trigonal V7S8 (P3121, trigonal) was studied in r²SCAN, where its cell volume equals 729.5 Å³, its number of atoms in the cell equals 45 and its volume per atom equals 16.21 Å³. Within r²SCAN, triclinic Nb8AuCa7F48 (P-1, triclinic) is found to have a unit cell volume (Z = 1) of 1180 Å³ and a volume per atom of 18.44 Å³. CaTiO3 (Imma) was studied in rigid-ion Morse (force field), where its unit cell volume equals 225.6 Å³ and its number of formula units Z equals 4. monoclinic AuPd3La3 (C2/m, monoclinic) was studied in r²SCAN, where its conventional cell volume (Z = 4) equals 689.4 Å³. Within r²SCAN+U, monoclinic CrMnO5 (C2/c, monoclinic) is found to have a volume of the unit cell of 350.8 Å³ and a number of formula units Z of 4. trigonal Ga2SiGeO6 (P31m, trigonal) was studied in SevenNet-0 (machine-learned potential), where its volume of the unit cell equals 126.2 Å³ and its number of atoms in the cell equals 10. Within r²SCAN, tetragonal PtSi3 (I4mm, tetragonal) is found to have a conventional cell volume of 155.3 Å³, a number of atoms in the cell of 8 and a volume per atom of 19.41 Å³. Within PBEsol, tetragonal Hg2Cd2MgSe5 (I-4m2, tetragonal) is found to have a unit cell volume of 562.3 Å³ and a number of atoms in the cell of 20. orthorhombic SnHfSi2O8 (Fmm2, orthorhombic) was studied in SevenNet-0 (machine-learned potential), where its unit cell volume equals 1134 Å³ and its number of atoms in the cell equals 48. trigonal BaGeTeO6 (P312, trigonal) was studied in HSEsol, where its cell volume (Z = 1) equals 128.5 Å³ and its volume per atom equals 14.28 Å³. TiNbVBi (I4/mmm) was studied in PET-OMAD-S (machine-learned potential), where its unit cell volume (16 atoms) equals 285.6 Å³. 1T-TiS2 (P-3m1) was studied in LDA, where its cell volume V (Z = 1) equals 52.12 Å³. tetragonal Be2SSe (I-42d, tetragonal) was studied in LDA, where its volume of the conventional unit cell (16 atoms) equals 242.0 Å³ and its volume per atom equals 15.12 Å³. Within r²SCAN, rhombohedral Ti8Sb (R-3, rhombohedral) is found to have a unit cell volume (hexagonal axes, Z = 3) of 484.9 Å³. hexagonal Li2Ca2SbBi (P-6m2, hexagonal) was studied in rVV10, where its volume of the conventional unit cell equals 153.7 Å³ and its number of formula units Z equals 1. Within PET-OMat-S (machine-learned potential), Mo2Ag3Co3 (Amm2) is found to have a volume of the unit cell of 236.9 Å³, a number of formula units Z of 2 and a volume per atom of 14.81 Å³. monoclinic CuSi2P3 (Cm, monoclinic) was studied in r²SCAN+rVV10, where its cell volume V equals 212.8 Å³ and its number of formula units Z equals 2. Within r²SCAN, wurtzite MgO is found to have a cell volume of 47.16 Å³ and a number of formula units Z of 2. Within MACE-MPA-0 (machine-learned potential), Ti2Si (P-62m) is found to have a unit cell volume (9 atoms) of 140.3 Å³ and a volume per atom of 15.59 Å³. cubic InZnAgPd (F-43m, cubic) was studied in r²SCAN, where its unit cell volume (16 atoms) equals 265.4 Å³. Within rev-vdW-DF2, trigonal Pt3V2S4Se6 (P3m1, trigonal) is found to have a unit cell volume (15 atoms) of 297.5 Å³. tetragonal Cu6Ag2RhNi3 (I4mm, tetragonal) was studied in PBEsol, where its unit cell volume (24 atoms) equals 292.7 Å³. Within r²SCAN, orthorhombic Cu2SnAl3 (Fmm2, orthorhombic) is found to have a unit cell volume of 380.1 Å³ and a number of atoms in the cell of 24. trigonal Nb3TaCN3 (P3m1, trigonal) was studied in HSE06, where its unit cell volume (Z = 1) equals 104.8 Å³ and its volume per atom equals 13.10 Å³. monoclinic C4H7BrAtNS2 (Cc, monoclinic) was studied in HSE06, where its volume of the conventional unit cell (Z = 4) equals 1109 Å³. Within MS1, FrNa2TaO4 (I-42m) is found to have a unit-cell volume (Z = 2) of 300.6 Å³. tetragonal NbTiHfN3 (I4mm, tetragonal) was studied in r²SCAN, where its unit cell volume equals 129.1 Å³ and its number of atoms in the cell equals 12. hexagonal MoZrP (P-62m, hexagonal) was studied in PBEsol, where its conventional cell volume (9 atoms) equals 140.5 Å³ and its volume per atom equals 15.61 Å³. cubic Laves phase Ni2Sc was studied in PET-OMat (a learned potential that was trained on PBE), at its own relaxed structure and not DFT's, where its cell volume equals 327.6 Å³ and its number of formula units Z equals 8. Within MS2, orthorhombic Er2Ba3P4S16 (Pbcn, orthorhombic) is found to have a cell volume V (100 atoms) of 2512 Å³. Within r²SCAN, CsKAuH3 (P63/mmc) is found to have a unit-cell volume (12 atoms) of 271.1 Å³. Within r²SCAN+U, 2H-YCuO2 (P63/mmc) is found to have a conventional cell volume of 122.8 Å³ and a number of formula units Z of 2.